First-principles data

| Formula | Symmetry | System | Theory | Remark | Result |
|---|---|---|---|---|---|
| BaSnGe3O9 | P-6c2 | p-type transport | r2SCAN + SOC | - | 300 K Seebeck coefficient when doped to 1e+18 carriers per cubic centimeter 728 μV K⁻¹; 300 K Seebeck coefficient when doped to 1e+19 carriers per cubic centimeter 529 μV K⁻¹; 300 K Seebeck coefficient when doped to 1e+20 carriers per cubic centimeter 331 μV K⁻¹; 300 K Seebeck coefficient when doped to 1e+21 carriers per cubic centimeter 137 μV K⁻¹ |
| Ba2(BO3)Br | P-3m1 | Ba monovacancy, Wyckoff position 2d (1/3, 2/3, 0.07) | r2SCAN with HSE06 band edges | further charges may be stable | emission bandwidth at room temperature for electron capture by a center of charge -1 0.72 eV |
| Ag2Zn7Al2 intermetallic | C2/m | - | DFT (r2SCAN) | - | Ag 4d PDOS per atom integrated over occupied states 9.8; mean energy of the filled silver 4d states measured from the Fermi level -6.08 eV; Zn 3d PDOS per atom integrated over occupied states 10; mean energy of the filled zinc 3d states measured from the Fermi level -8.09 eV; Al 3p PDOS per atom integrated over occupied states 3.2; mean energy of the filled aluminum 3p states measured from the Fermi level -4.23 eV |
| BaVTeO6 | P-31c | - | DFT (r2SCAN) | - | magnetic moment per atom 0.00 μB/atom |